Computed values

Sc2SnS [R-3m] | DFT-HSE06 | calculated band gap 0.0 eV